{"formula": "Ti3CuAl2", "sg": "P3m1, No. 156", "xc": "r2SCAN-L", "density of states within about 0.2 eV of the Fermi level [states/eV per atom]": 0.990}
{"formula": "Ba3ZnPtO6", "sg": "R-3c, No. 167", "xc": "DFT-r2SCAN", "formation energy [eV per atom]": -2.17}
{"formula": "4H-SiC", "sg": "P63mc", "case": "As on Si's site next to Si on C's site", "xc": "DFT-HSE06", "remark": "As_Si–Si_C can rearrange into a lower defect", "binding energy (positive if they attract) (Fermi level at the conduction band's bottom) [eV]": 0.69}
{"formula": "ScCo2CSi", "sg": "Fmm2", "xc": "r2SCAN+rVV10", "density of states within about 0.4 eV of the Fermi level [states/eV per atom]": 0.467}
{"formula": "Sr2I3Br", "sg": "C2/m", "xc": "r2SCAN+rVV10", "electron density of states mass [m_e]": 0.91, "effective density of conduction states at 300 K [per cm³]": 2.2e+19, "distance to the next conduction band [eV]": 0.38, "hole mass [m_e]": 2.6, "hole density of states mass [m_e]": 3.3, "effective density of valence states at 300 K [per cm³]": 1.5e+20}
{"formula": "Zn2Ge3O8", "sg": "P4332, No. 212", "case": "neutral missing oxygen atom (v_{O}), Wyckoff 24e, x = 0.1, y = 0.14, z = 0.4, oxygen-rich growth conditions", "xc": "DFT-r2SCAN", "unrelaxed formation energy [eV]": 5.16, "change of net moment [μB]": 0.0}
{"formula": "NiSi(BO3)2", "sg": "R-3, No. 148", "xc": "r2SCAN+U", "rms displacement at 298 K (Ni, c) [Å]": 0.063, "rms displacement at 298 K (Ni, perpendicular to c) [Å]": 0.059, "rms displacement at 298 K (Si, c) [Å]": 0.055, "rms displacement at 298 K (Si, perpendicular to c) [Å]": 0.049, "rms displacement at 298 K (B, c) [Å]": 0.068, "rms displacement at 298 K (B, perpendicular to c) [Å]": 0.055}
{"formula": "cubic VH2(111)/cubic PoO2(111)", "xc": "r2SCAN+rVV10", "shortest distance across [Å]": 2.00}
{"formula": "Ti2F13", "sg": "P-1", "xc": "DFT-HSE06", "theoretical band gap [eV]": 0.32}
{"formula": "Sr2ZnSb2", "sg": "Ibam, No. 72", "xc": "r2SCAN+rVV10 shifted to the HSE06 gap", "refractive index at long wavelengths": 3.19, "electronic permittivity": 10.2, "refractive index at 589 nm": 4.09, "birefringence at long wavelengths": 0.189, "birefringence at 589 nm": 0.521, "onset of direct absorption at 1 per μm [eV]": 1.14}
{"formula": "SrRu4Sb12", "sg": "Im-3", "xc": "DFT-r2SCAN", "colour CIELAB (L*)": 77, "colour CIELAB (a*)": 1, "colour CIELAB (b*)": -3, "colour CIELAB (C*)": 3}
{"formula": "Cs3(O2)2", "sg": "Fdd2, No. 43", "xc": "r2SCAN+rVV10", "remark": "the magnetic order is undecided", "net magnetic moment [μB per atom]": 0.14}
{"formula": "GdBi2AuO6", "sg": "P2/m, No. 10", "xc": "r2SCAN shifted to the HSE06 gap", "theoretical onset above band gap [eV]": 0.45, "onset of direct absorption at 10 per μm [eV]": 4.36, "direct absorption at 589 nm [per μm]": 0.00, "efficiency of an ideal solar cell 0.5 μm thick by direct absorption [%]": 8.7}
{"formula": "aragonite CaCO3", "sg": "Pnma", "case": "N on O's site, site 8d at 0.09 0.03 0.82", "xc": "DFT-HSE06", "remark": "further charges may be stable", "transition level above valence band (0/-1) [eV]": 2.73, "transition level below conduction band (0/-1) [eV]": 3.49}
{"formula": "NbPt5Zn", "sg": "P4/mmm, No. 123", "xc": "DFT-r2SCAN", "volume [Å³ per atom]": 15.9}
{"formula": "AgTeAt", "sg": "C2/m, No. 12", "xc": "r2SCAN+rVV10", "energy above hull [meV/atom]": 25, "density [g/cm³]": 7.48, "formation energy with spin-orbit coupling [eV/atom]": -0.043, "states at Fermi level with spin-orbit coupling [per eV per atom]": 0.002}